ordered Ba0.5Sr0.5S3 (C2) (1/1 SL) was studied in PET-MAD-S 1.6 (machine-learned potential), where its average volume per atom equals 27.0 Å3/atom.
Co8Cu (I4/mmm) was studied in PBEsol, where its average volume per atom equals 10.5 Å3/atom.